Simulation summary

With BLYP, we obtain for Nb2AlSiGe (space group Imm2, #44) (remark: doubtful: it relaxed to a cell whose proportions differ from the given one's by over 8%) a volume of the unit cell (Z = 2) of 172.3 Å³.

With r2SCAN+rVV10, we obtain for Li2Hf(BO3)2 (space group P-3, #147) a volume of the unit cell of 116.1 Å³ and a number of atoms in the cell of 11.

Calculations on SnWO5 (space group Pm, #6) with PET-OMat-S (machine-learned potential) yield a volume of the unit cell (Z = 1) of 99.61 Å³.

Calculations on ZnIn2Se4 (space group P-42m, #111) with DFT-HSE06 yield a volume of the unit cell of 193.1 Å³ and a number of formula units Z of 1.

Calculations on LiSi3B2 (space group Cm, #8) with DFT-r2SCAN yield a volume of the unit cell (Z = 4) of 305.0 Å³.

With DFT-r2SCAN, we obtain for Pb2ZnSn2S5 (space group R-3m, #166) a volume of the unit cell (hexagonal axes) of 706.9 Å³ and a number of formula units Z of 3.

With DFT-PBEsol, we obtain for cubic perovskite CsCdF3 (space group Pm-3m) a volume of the unit cell of 89.40 Å³ and a number of formula units Z of 1.

Calculations on TlLaCd2Se4 (space group R-3m, #166) with r2SCAN+rVV10 yield a volume of the unit cell (hexagonal axes) of 724.8 Å³, a number of formula units Z of 3 and a volume per atom of 30.20 Å³.

Calculations on NbCo (space group Pnma, #62) with DFT-r2SCAN yield a volume of the unit cell of 113.0 Å³ and a number of atoms in the cell of 8.

With MACE-MPA-0 (machine-learned potential), we obtain for Y2RuAl (space group P4/mmm, #123) a volume of the unit cell of 87.72 Å³ and a number of formula units Z of 1.

With DFT-r2SCAN, we obtain for NaPdH (space group Cmcm, #63) a volume of the unit cell of 164.9 Å³ and a number of formula units Z of 4.

Calculations on Mo2Co3Ag2 (space group R3m, #160) with MACE-MPA-0 (machine-learned potential) yield a volume of the unit cell (hexagonal axes) of 302.1 Å³, a number of atoms in the cell of 21 and a volume per atom of 14.39 Å³.